- Ge2Sb2Te5(0001) on a Cu2SiS3(010) substrate: r2SCAN+rVV10 with HSE06 band edges valence-band offset (Ge2Sb2Te5 minus Cu2SiS3) 0.476 eV, conduction-band offset (Ge2Sb2Te5 minus Cu2SiS3) -1.70 eV
- I41/amd HfSiO4(100) on Fm-3m CaF2(111): r2SCAN+rVV10 with HSE06 band edges valence-band offset (HfSiO4 minus CaF2) 1.22 eV, conduction-band offset (HfSiO4 minus CaF2) -0.979 eV
- CuRhO2(01-12) on a Si(100) substrate: r2SCAN+rVV10 with HSE06 band edges valence-band offset (CuRhO2 minus Si) -0.656 eV, conduction-band offset (CuRhO2 minus Si) 0.520 eV
- cubic ZnS(110) on a CdTe(110) substrate: r2SCAN+rVV10 with HSE06 band edges valence-band offset (ZnS minus CdTe) -0.995 eV, conduction-band offset (ZnS minus CdTe) 1.12 eV
- InP(110) on an AlGaAs2(100) [zincblende (110)] substrate: r2SCAN+rVV10 with dielectric-dependent hybrid r2SCAN band edges (remark: not checked against measurements) valence-band offset (InP minus AlGaAs2) -0.12 eV, conduction-band offset (InP minus AlGaAs2) -0.44 eV
- SnO2(100) on a ZrGeTe4(010) substrate: r2SCAN+rVV10 with HSE06 band edges valence-band offset (SnO2 minus ZrGeTe4) -3.16 eV, conduction-band offset (SnO2 minus ZrGeTe4) -0.94 eV
- ferroelectric orthorhombic HfO2(100) on a SiO2(110) (I-42d) substrate: r2SCAN+rVV10 with HSE06 band edges valence-band offset (HfO2 minus SiO2) 1.40 eV, conduction-band offset (HfO2 minus SiO2) -0.385 eV
- P-3m1 CaMg2N2(0001) on I4/mmm Ca4As2O(001): r2SCAN+rVV10 with HSE06 band edges valence-band offset (CaMg2N2 minus Ca4As2O) -0.67 eV, conduction-band offset (CaMg2N2 minus Ca4As2O) 0.77 eV
- LaOS(111) on a CuInTe2(001) substrate: r2SCAN+rVV10 with HSE06 band edges valence-band offset (LaOS minus CuInTe2) 0.22 eV, conduction-band offset (LaOS minus CuInTe2) 1.90 eV
- SnO(001) on a Bi4Ge3O12(100) substrate: r2SCAN+rVV10 with HSE06 band edges valence-band offset (SnO minus Bi4Ge3O12) 3.00 eV
- Ga2AsP(001) [zincblende (100)] on a Cu2ZnSnS4(001) substrate, fit 2: r2SCAN+rVV10 with HSE06 band edges valence-band offset (Ga2AsP minus Cu2ZnSnS4) 0.301 eV, conduction-band offset (Ga2AsP minus Cu2ZnSnS4) 0.731 eV
- SrMg2As2(0001) on a BaAgP(0001) substrate: r2SCAN+rVV10 with HSE06 band edges valence-band offset (SrMg2As2 minus BaAgP) -1.14 eV, conduction-band offset (SrMg2As2 minus BaAgP) -0.01 eV
- NaCl(110) on a rhombohedral Ga2O3(01-12) substrate: r2SCAN+rVV10 with HSE06 band edges valence-band offset (NaCl minus Ga2O3) -0.428 eV, conduction-band offset (NaCl minus Ga2O3) 1.62 eV
- InGaSb2(112) [zincblende (110)] on an InAs(110) substrate, fit 2: r2SCAN+rVV10 (remark: not checked against measurements) valence-band offset (InGaSb2 minus InAs) 0.67 eV, conduction-band offset (InGaSb2 minus InAs) 0.49 eV
- Fm-3m K2PdCl6(110) on F-43m GaAs(110): r2SCAN+rVV10 with HSE06 band edges valence-band offset (K2PdCl6 minus GaAs) -1.81 eV, conduction-band offset (K2PdCl6 minus GaAs) -0.981 eV
- CaTe(100) on a ZnSnSb2(100) substrate: r2SCAN+rVV10 with HSE06 band edges valence-band offset (CaTe minus ZnSnSb2) -0.264 eV, conduction-band offset (CaTe minus ZnSnSb2) 1.40 eV
- LiO(10-10) on an AlAs(110) substrate: r2SCAN+rVV10 with HSE06 band edges valence-band offset (LiO minus AlAs) 0.388 eV, conduction-band offset (LiO minus AlAs) 2.77 eV
- LaCuO2(01-12) on a tetragonal BaTiO3(100) substrate: r2SCAN+rVV10 with HSE06 band edges valence-band offset (LaCuO2 minus BaTiO3) 1.41 eV, conduction-band offset (LaCuO2 minus BaTiO3) 1.94 eV
- ZnTe(110) on a BaCl2(100) substrate: r2SCAN+rVV10 with HSE06 band edges valence-band offset (ZnTe minus BaCl2) 3.48 eV, conduction-band offset (ZnTe minus BaCl2) -0.74 eV
- BaS(100) on a GeS(100) substrate: r2SCAN+rVV10 with HSE06 band edges valence-band offset (BaS minus GeS) -0.916 eV, conduction-band offset (BaS minus GeS) 0.461 eV
- CdTe(110) on a Ca3SiO(001) substrate: r2SCAN+rVV10 with HSE06 band edges valence-band offset (CdTe minus Ca3SiO) -1.01 eV, conduction-band offset (CdTe minus Ca3SiO) -0.272 eV
- NaCl(100) on a hexagonal Si3N4(10-10) substrate: r2SCAN+rVV10 with HSE06 band edges valence-band offset (NaCl minus Si3N4) -2.28 eV, conduction-band offset (NaCl minus Si3N4) -1.38 eV
- LaInO3(001) on an AlInAs2(100) [zincblende (110)] substrate: r2SCAN+rVV10 with HSE06 band edges valence-band offset (LaInO3 minus AlInAs2) -2.55 eV, conduction-band offset (LaInO3 minus AlInAs2) 0.401 eV
- BaMg2Bi2(0001) on a Si(111) substrate: r2SCAN+rVV10 with HSE06 band edges valence-band offset (BaMg2Bi2 minus Si) 0.0900 eV, conduction-band offset (BaMg2Bi2 minus Si) -0.455 eV